Simulation summary

rhombohedral FeCrB2O6 (space group R-3)
functional: r2SCAN+U
theoretical min. direct gap: 2.04 eV